Computed values

Within DFT (PBEsol), rhombohedral PtCaO2 in R-3m, No. 166 is found to have a unit cell volume (hexagonal axes) of 175.6 Å³, a number of atoms in the cell of 12 and a volume per atom of 14.63 Å³.

Within hybrid DFT (HSE06), BeTe in F-43m is found to have a unit cell volume (Z = 4) of 178.9 Å³.

Within DFT (LDA), InGa2AlSb4 in R3m is found to have a unit cell volume (hexagonal axes) of 705.5 Å³, a number of formula units Z of 3 and a volume per atom of 29.40 Å³.

tetragonal BeZnGe2Bi4 in I-4, No. 82 was studied in DFT (r2SCAN), where its unit cell volume equals 477.3 Å³ and its number of formula units Z equals 2.

wurtzite HgS was studied in HSE03, where its unit cell volume (4 atoms) equals 104.7 Å³.

Within r2SCAN+U, FrFe2Cl7 in Cm is found to have a unit cell volume of 1255 Å³, a number of formula units Z of 4 and a volume per atom of 31.38 Å³.

Within PET-MAD-S 1.6+D3(BJ) (machine-learned potential), trigonal BiSF in P3m1, No. 156 is found to have a unit cell volume of 61.23 Å³, a number of formula units Z of 1 and a volume per atom of 20.41 Å³.

Within DFT (PBEsol), tetragonal Ag9Li in P4/mmm, No. 123 is found to have a unit cell volume of 164.1 Å³ and a number of formula units Z of 1.

orthorhombic GaTeBr in Cmc21, No. 36 was studied in r2SCAN+rVV10, where its unit cell volume equals 370.7 Å³ and its number of formula units Z equals 4.

trigonal Ni2Au2In5Bi in P3m1, No. 156 was studied in r2SCAN+rVV10, where its unit cell volume (Z = 1) equals 207.4 Å³.

Within r2SCAN+U, tetragonal Ac2AlTiO6 in I4/mmm, No. 139 is found to have a unit cell volume (20 atoms) of 245.4 Å³ and a volume per atom of 12.27 Å³.

Within DFT (r2SCAN), CuIn2S3Cl in R-3m is found to have a unit cell volume (hexagonal axes) of 911.8 Å³, a number of formula units Z of 6 and a volume per atom of 21.71 Å³.